* triclinic manganese thiochromite (MnCr2S4) (space group P-1): PBEsol conventional cell volume 109.8 Å³, number of formula units Z 1, volume per atom 15.68 Å³
* triclinic AgAu2BiO (space group P1): r2SCAN+rVV10 volume of the conventional unit cell 1484 Å³, number of formula units Z 16
* orthorhombic Ti2GeO6 (space group C222): MACE-MPA-0 (machine-learned potential) volume of the unit cell 345.2 Å³, number of atoms in the cell 18
* InGa2AlSb4 (space group I-42m): SevenNet-0 (machine-learned potential) cell volume 507.3 Å³, number of formula units Z 2
* TlBa2BiS4 (space group Cm): r2SCAN+rVV10 unit-cell volume 484.5 Å³, number of formula units Z 2
* hexagonal FePd3 (space group P63/mmc): PBE unit cell volume (Z = 2) 117.7 Å³
* Pt5Sn2 (space group P4/mmm): mBEEF conventional cell volume (Z = 1) 119.0 Å³, volume per atom 16.99 Å³
* Sc3MgN (space group Pm-3m): r2SCAN volume of the conventional unit cell 91.85 Å³, number of formula units Z 1